According to r²SCAN, cubic double perovskite Sr2ScTaO6 has a distance to the next valence band of 0.00 eV. According to r²SCAN, FeNiP (I-4m2, #119) has a reflectance (450 nm) of 50 %, a reflectance (550 nm) of 56 %, a reflectance (633 nm) of 56 % and a reflectance (650 nm) of 57 %.